Calculated properties

compound, symmetry, case, theory, result
SrCa5S6, "C2/m, no. 12", n-type conduction, r2SCAN+SOC, highest power factor normalised by the relaxation time at 300 K 11 ×10¹⁰ W/(m K² s); highest power factor normalised by the relaxation time at 600 K 30 ×10¹⁰ W/(m K² s); highest power factor normalised by the relaxation time at 900 K 50 ×10¹⁰ W/(m K² s)
LaGdH2I4, "P-6m2, no. 187", -, r2SCAN+rVV10, Bader volume averaged over La sites 20.6 Å³; Bader volume averaged over Gd sites 17.2 Å³; Bader volume averaged over H sites 8.7 Å³; Bader volume averaged over I sites 43.1 Å³